First-principles data

crystal & space group & method & relative energy vs. P312 ordering [meV per atom] \\
\hline
Na$_{2}$TeF$_{6}$ & P-31c, trigonal & DFT (LDA) & -1.972 \\